| crystal | space group | system | functional | remark | result |
|---|---|---|---|---|---|
| Zr2Ru4Ga3 | C2/m | - | r²SCAN | - | C55 67.0 GPa; C66 93.2 GPa; C15 32.8 GPa; C35 -41.9 GPa |
| cubic ZnRh2O4(100) on an orthorhombic Zn2SnO4(001) [spinel (100)] substrate | - | - | r2SCAN+rVV10 with HSE06 band edges | - | Ev(ZnRh2O4) - Ev(Zn2SnO4) 0.226 eV; Ec(ZnRh2O4) - Ec(Zn2SnO4) 0.344 eV |
| L12 PdCu3(311) surface | - | thickness t = 5.5 Å | HSE06 | doubtful | E_vac − EF 4.4 eV |
| Co2Al2Ge | P-3m1 | - | r²SCAN | - | reflectivity for light of wavelength 450 nm 35 %; reflectivity for light of wavelength 550 nm 40 %; reflectivity for light of wavelength 633 nm 44 %; reflectivity for light of wavelength 650 nm 43 % |
| MgIn6WO12 | P-1 | - | r2SCAN+U | - | EFG Vzz (Mg) -0.56 ×10²¹ V/m²; Mg quadrupolar asymmetry parameter ηQ 0.43; magnitude of the Mg quadrupole coupling constant 2.67 MHz; highest ν_NQR(Mg) 0.776 MHz; EFG Vzz (W) -20.0 ×10²¹ V/m²; W quadrupolar asymmetry parameter ηQ 0.96 |
| germanium-antimony-selenium glass (13 at.% Ge, 57 at.% Sb and 30 at.% Se) | - | - | r2SCAN+rVV10 | a learned potential made the glass; this method failed its lab check; its conductivities tend to be low | kAF (T = 600 K) 0.164 W/mK |
| Ca3Pd2Zn7 | R-3m | - | r²SCAN | - | free-carrier plasma frequency 4.10 eV; Fermi-surface rms average of vF 4.95 ×10⁵ m/s; product of resistivity and mean free path 16.4 ×10⁻¹⁶ Ω m²; smallest principal plasma frequency 3.97 eV; maximum plasma frequency 4.35 eV; resistivity scaling figure of merit ρλ for the best axis 14.7 ×10⁻¹⁶ Ω m² |
| Fe3Si | Fm-3m | no spin | r²SCAN | - | average DOS within approximately ±0.4 eV of the Fermi level 2.139 states/eV per atom |
| Dy2AlGe | Amm2 | - | r²SCAN | - | mass per unit volume 7.49 g/cm3; energy above the convex hull of competing phases 28 meV atom⁻¹; DOS(EF) 0.34 per eV per atom |
| BaSr2S3 | Immm | - | r2SCAN+rVV10 shifted to the HSE06 gap | - | static refractive index n(0) 2.08; ion-clamped dielectric constant 4.34; index of refraction n for 589 nm light 2.17; optical anisotropy Δn in the long-wavelength limit 0.003; birefringence value (Δn) at λ = 589 nm 0.003; constringence 17 |
| ordered W0.5Mo0.5B | I-4m2 | - | r²SCAN | - | G-modulus 218 GPa; Young modulus 540 GPa; Poisson's ratio 0.24; mass per unit volume 12.1 g/cm3; incompressibility K 342 GPa; elastic anisotropy index Aᵁ 0.10 |
| Mn2NbS4 | C2/m | on the lattice of Mn2VS4 | r²SCAN | - | magnetization M 1.3 μ_B/atom |
| Ta2NbAl | P4/mmm | - | r²SCAN | - | 400–700 nm absorption cross section per volume of a sphere in water in the small-particle limit 11 μm²/μm³; 700–1350 nm absorption cross section per volume of a sphere in water in the small-particle limit 3.7 μm²/μm³ |
| Bi2SeS2 | Pnma | - | r2SCAN+D4 | - | magnetization M 0.0 μ_B/atom |
| Ir2Si3Te3 | R-3 | - | r2SCAN+rVV10 | - | mass per unit volume 8.22 g/cm3; energy above the convex hull of competing phases 6 meV atom⁻¹; cohesive energy (E_coh) 5.08 eV per atom |
| Pd2ZrSe3 | P2_1/m | - | r2SCAN+rVV10 | - | EFG Vzz (Zr) 2.47 ×10²¹ V/m²; Zr quadrupolar asymmetry parameter ηQ 0.30; magnitude of the Zr quadrupole coupling constant 10.5 MHz; highest ν_NQR(Zr) 3.10 MHz |
| LiNbO3-type lead nickelate | - | - | r2SCAN+U | - | nearest-neighbour Ni–O distance 2.05 angstrom; nearest-neighbour Pb–O distance 2.14 angstrom |
| Ga2TeS4 | I4/m | Br_S | r2SCAN+rVV10 with HSE06 band edges | further charges may be stable | transition level ε(1+/0) measured from the VBM 1.54 eV; transition level ε(1+/0) measured down from the CBM 1.05 eV; transition level ε(0/1-) measured from the VBM 1.56 eV; transition level ε(0/1-) measured down from the CBM 1.03 eV |
| InAl3P3Sb | Pm | - | r²SCAN | - | CBM effective mass 0.31 m_e |
| Sr2MnRh4Sb3 | P-4m2 | - | r²SCAN | - | resistivity–mean free path product along the worst axis 117 ×10⁻¹⁶ Ω m² |
| CrMnFe | I4mm | - | r²SCAN | - | mean ε2 over 800–2500 nm (interband only, no Drude term) 28 |
| La2Y3Ag3 | Immm | - | r²SCAN | - | perceptual lightness L* 82; colour parameter a* 2; CIELAB b* (+ yellow, − blue) 9; C* value in CIELAB color space 9 |
| Sn4SbTe3 | I4/mmm | - | r2SCAN+rVV10 | - | ΔHf -0.2 eV per atom |
| VCrMn | I4mm | - | r²SCAN | - | volume 13 Å3/atom |
| Na5LiMn2(CO3)2(PO4)2 | Pm | - | r2SCAN+U | - | E_hull 12 meV atom⁻¹; mass per unit volume 2.95 g/cm3 |
| NiRhZnIn | F-43m | - | r²SCAN | - | avg. Bader vol. (Ni) 13.0 Å3; avg. Bader vol. (Rh) 17.6 Å3; avg. Bader vol. (Zn) 11.8 Å3; avg. Bader vol. (In) 14.7 Å3 |
| Ce2CmO6 | P-3m1 | - | r²SCAN | - | SOC-corrected formation energy -3.505 eV per atom; N(EF) including spin-orbit coupling 0.18 per eV per atom |
| CoSe5 | P2/m | - | r²SCAN | - | ħω_p (intraband, unscreened) 3.19 eV; smallest principal Drude plasma energy ħω_p 1.52 eV; lowest plasmon energy 6.57 eV; solar energy absorption of an opaque layer 49 %; fraction of daylight transmitted by a 10-nm-thick film 22 %; hyperbolic bandwidth 0.14 eV |
| Ca2Au4Ga3Sn | P-4m2 | - | r²SCAN | - | reflectivity for light of wavelength 450 nm 54 %; reflectivity for light of wavelength 550 nm 67 %; reflectivity for light of wavelength 633 nm 68 %; reflectivity for light of wavelength 650 nm 69 % |
| SrMg2Bi2 | P-3m1 | - | LDA | - | calculated electronic band gap 0.5 eV |
| K2CrAs2 | Ibam | - | r2SCAN + SOC | - | magnetocrystalline anisotropy constant 0.022 MJ/m³; magnetocrystalline energy 0.020 meV per magnetic atom; spin magnetization μ₀M 0.16 T |
| Sc2VTe4 | Cm | - | r2SCAN+rVV10 | - | C44 33.4 GPa; C55 31.9 GPa; C66 31.3 GPa; C15 -5.3 GPa; C25 5.9 GPa; C35 9.2 GPa |